Calculated properties

KHoTi2O6 in Pmc2_1
functional: GGA-PBEsol
maximum longitudinal piezoelectric constant e33: 4.73 C/m2
d33,max: 31.4 pC/N
largest g33 over all crystal orientations: 59.1 mV m/N
maximum shear-mode piezoelectric charge coefficient: 65.1 pC/N
hydrostatic piezoelectric strain constant: 17.8 pC/N
maximum thickness-extensional electromechanical coupling k_t²: 21.8 %

rhombohedral CsGeCl3 in R3m
functional: GGA-PBEsol
maximum longitudinal piezoelectric constant e33: 0.94 C/m2
d33,max: 29.8 pC/N
largest g33 over all crystal orientations: 174.8 mV m/N
maximum shear-mode piezoelectric charge coefficient: 35.5 pC/N
hydrostatic piezoelectric strain constant: 54.3 pC/N
maximum thickness-extensional electromechanical coupling k_t²: 19.8 %

SbAsF6 in Fdd2
functional: GGA-PBEsol
maximum longitudinal piezoelectric constant e33: 1.18 C/m2
d33,max: 53.6 pC/N
largest g33 over all crystal orientations: 506.2 mV m/N
maximum shear-mode piezoelectric charge coefficient: 99.0 pC/N
maximum thickness-extensional electromechanical coupling k_t²: 37.5 %
algebraically smallest principal piezoelectric strain constant under a polar-axis field: -37.6 pC/N